Computed values

At the r²SCAN+rVV10 level, tetragonal KBaSr2Sc2W2O12 [No. 115] shows a unit cell volume (Z = 1) of 260.4 Å³ and a volume per atom of 13.02 Å³. At the r²SCAN+D4 level, YSCl [Pnma] shows a unit cell volume of 285.7 Å³, a number of atoms in the cell of 12 and a volume per atom of 23.81 Å³. At the r²SCAN level, monoclinic FePa2S6 [No. 14] shows a unit cell volume of 365.9 Å³ and a number of atoms in the cell of 18. At the PBEsol level, Sc4Bi4TeSe3 [I4mm] shows a unit cell volume (24 atoms) of 596.0 Å³. At the r²SCAN level, ScCo4Be8 [I4/mmm] shows a unit cell volume of 248.6 Å³ and a number of formula units Z of 2. According to r²SCAN, cubic Hf3Zr [No. 221] has a unit cell volume of 90.80 Å³ and a number of formula units Z of 1. At the PET-OMAD-S (machine-learned potential) level, rhombohedral W3Ti2Si2C7 [No. 160] shows a unit cell volume (hexagonal axes) of 506.8 Å³ and a number of atoms in the cell of 42. At the EAM (force field) level, CoAg [Cmmm] shows a unit cell volume (Z = 2) of 57.19 Å³.